Computed values

Calculations on orthorhombic Rh2Y2Mg (Immm) (at 6 GPa) with r2SCAN+SOC yield a density of states within about 0.2 eV of the Fermi energy of 0.489 states/eV per atom.
With r2SCAN, we obtain for tetragonal Co7Fe (P4/mmm) a plasma energy of 6.98 eV, a r.m.s. Fermi speed of 6.18 ×10⁵ m/s, a resistivity–mean free path product (ρλ) of 7.86 ×10⁻¹⁶ Ω m², a minimum plasma frequency of 6.82 eV, a largest principal plasma frequency of 7.29 eV and a product of bulk resistivity and mean free path (ρ0λ) along the optimal axis of 6.15 ×10⁻¹⁶ Ω m².
With r2SCAN, we obtain for monoclinic SnRhSb (P2_1/c) a real permittivity ε′ at 633 nm of 17 and an absorptive part ε2 of the complex permittivity for 633 nm light of 18.
Calculations on amorphous Si12Te80Se8 with r2SCAN+rVV10 (remark: a learned potential made the glass) yield a harmonic specific heat at 100 K of 0.173 J/(g K), a harmonic specific heat at 150 K of 0.193 J/(g K), a harmonic specific heat at 200 K of 0.204 J/(g K), a harmonic specific heat at 250 K of 0.210 J/(g K), a harmonic specific heat at 300 K of 0.213 J/(g K) and a harmonic specific heat at 400 K of 0.217 J/(g K).
Calculations on monoclinic Pd8NiV2 (C2/m) with r2SCAN yield a calculated bandgap energy of 0.0 eV.
Calculations on a Sc-for-Ti substitution (Sc(Ti)) (next to 4 Pd and 4 Ti) in cubic ZnPdTi2 (F-43m) (1 in 16) with SOGGA (remark: doubtful: it includes the strain energy of another functional's geometry) yield a substitution energy E_sub of 0.0 eV.
Calculations on monoclinic Pt6W3Cr2V (C2/m) with PET-OMat-S (machine-learned potential) yield a ΘD (elastic) of 361.2 K.
With r2SCAN+U, we obtain for FePdPt2O6 (Cmmm) (at 600 K) a median mean free path of heat-carrying phonons of 49 nm, a median speed of heat-carrying phonons of 3.1 km s⁻¹ and a median τph (heat carriers) of 12 ps.
With r2SCAN, we obtain for tetragonal ordered SrMg0.2Zn0.8 (P4/mmm) a reflectance dip wavelength of 650 nm and a reflectivity at the bottom of the spectral dip of 58 %.
With r2SCAN+rVV10, we obtain for the (011) surface of Bi4O4Se3 (Amm2) a γ_surf of 0.6 J/m^2.
Calculations on triclinic V6Fe4Mn3O24 (P-1) with r2SCAN+U and HSE06 yield a highest polar longitudinal optical phonon frequency of 1011 cm^-1.
With r2SCAN, we obtain for tetragonal Ta3Ca2FrO10 (P4/mmm) a ΔE_hull of 31 meV atom⁻¹, a crystallographic density Dx of 7.06 g/cm^3 and a DFT+SOC formation energy of -3.136 eV atom⁻¹.
With PBEsol, we obtain for tetragonal Zn2Cu2Ca (I4/mmm) a heat of formation of -0.1 eV atom⁻¹.
With vdW-DF2, we obtain for cubic AlIrHf (F-43m) a wavenumber of the lowest-lying optical phonon at the Brillouin zone centre (negative if imaginary) of 121.5 cm^-1.
With r2SCAN, we obtain for Ba2GdPaO6 (Fm-3m) a valence band effective density of states Nv at 300 K of 2.1e+20 cm⁻³, an E(VB) − E(VB−1) in the spin channel of the valence-band maximum of 0.00 eV and an absolute energy difference between the majority- and minority-spin VBMs of 0.39 eV.
With r2SCAN, we obtain for MgGa (I41/a) a plasma energy of 4.96 eV, a r.m.s. Fermi speed of 7.89 ×10⁵ m/s, a resistivity–mean free path product (ρλ) of 16.9 ×10⁻¹⁶ Ω m², a minimum plasma frequency of 4.03 eV, a largest principal plasma frequency of 5.36 eV and a product of bulk resistivity and mean free path (ρ0λ) along the optimal axis of 14.6 ×10⁻¹⁶ Ω m².
Calculations on the tetragonal BaO2(001)/cubic SrTiO3(100) heterojunction with r2SCAN+rVV10 with HSE06 band edges yield a barrier height for holes going from BaO2 to SrTiO3 of 0.765 eV and a barrier height for electrons going from SrTiO3 to BaO2 of 1.29 eV.
With r2SCAN, we obtain for orthorhombic AuScY (Pnma) a N(EF) including spin-orbit coupling of 0.56 per eV per atom.
With r2SCAN, we obtain for monoclinic CeNa2S3 (C2/m) (at 300 K) a median mean free path of heat-carrying phonons of 17 nm, a median speed of heat-carrying phonons of 2.3 km s⁻¹ and a median τph (heat carriers) of 6.8 ps.
Calculations on the 151Eu Mössbauer spectrum of NaEuBO3 (C2/m) with r2SCAN yield a Eu isomer shift δ (vs. EuF3) of -14.1 mm/s, a signed quadrupole coupling constant (QCC) of Eu of 8.77 mm/s, a zz component of the Eu electric-field-gradient tensor in its principal axis system of 6.98 ×10²¹ V/m² and an EFG asymmetry parameter η at the Eu site of 0.73.
Calculations on a F-for-S substitution (F(S)) in monoclinic Ir2GaBiS6 (P2_1/m) (site 2e at 0.05 0.25 0.8, in the growth that favours it most) with r2SCAN with HSE06 band edges yield a defect formation energy E^f for a mid-gap Fermi level of 1.39 eV.
With r2SCAN, we obtain for tetragonal ThGeO4 (I4_1/a) a Pugh's ratio B/G of 2.67, a longitudinal sound velocity vL of 5.96 km s⁻¹, a transverse speed of sound of 2.98 km s⁻¹, a mean acoustic wave velocity of 3.34 km s⁻¹, a Debye temperature (ΘD) of 426 K and a minimum lattice thermal conductivity of 1.2 W/mK.
With r2SCAN+rVV10 shifted to the HSE06 gap, we obtain for triclinic C12H7F4I2NO (P-1) a refractive index at 589 nm in a direction 46° from the b axis of 1.69, an index of refraction at 18° to the a-axis for a wavelength of 589 nm of 1.87 and a refractive index at 589 nm in a direction 45° from the b axis of 2.09.
Calculations on Na(110) in contact with Ta-ended TaN(10−12) (tungsten carbide type) with r2SCAN+rVV10 yield a W_sep of 1.40 J/m^2, a work of adhesion Wad (at most 2γ_metal) of 0.53 J/m^2, an equilibrium wetting angle θeq of 0 deg and an interface spacing of 2.42 Å.
With r2SCAN+rVV10, we obtain for monoclinic Ga15CrSi8Te8 (C2) a bulk modulus B of 57 GPa.
Calculations on Na3CoO3 (P-1) with r2SCAN+U yield an elastic constant C24 of 0.9 GPa, an elastic constant C25 of -1.6 GPa, an elastic constant C26 of -1.9 GPa, an elastic constant C34 of 4.0 GPa, an elastic constant C35 of -2.5 GPa and an elastic constant C36 of -6.0 GPa.
Calculations on rhombohedral SnNi2Ti2Sb (R3m) with r2SCAN yield a N(EF) including spin-orbit coupling of 0.57 per eV per atom.
With r2SCAN, we obtain for Th8Al4H11 (P-42m) a number of 1s electrons per hydrogen atom in filled states of 1.0 and an EF-referenced center of mass of the occupied H 1s partial DOS of -5.17 eV.
Calculations on largely disordered CdHf on amorphous HfO2 with 7 O/nm² between them with r2SCAN (remark: a learned potential made the glass) yield a work function Φ of the detached electrode of 4.470 eV.
With r2SCANh, we obtain for TlIn6Al8IrO24 (P2/m) a heat of formation of -2.4 eV atom⁻¹.
Calculations on α-LaS2 (P2_1/c) with r2SCAN yield an energy separation between the two highest valence bands of 0.00 eV.
Calculations on hexagonal AuPt2Mg3La3 (P-62m) with r2SCAN yield a DOS(EF) of 0.74 per eV per atom.